First-principles data

When tellurium substituting for antimony in CoSbS3 (Pnma, #62) is calculated with r2SCAN with HSE06 band edges (remark: further charges may be stable), the emission FWHM at 300 K for hole capture in charge state -1 is 0.29 eV.
When EuCuSeF (P4/nmm) is calculated with r2SCAN, the E_above_hull is 42 meV/atom, the E_coh per atom is 4.57 eV per atom and the ρ is 7.35 g/cm^3.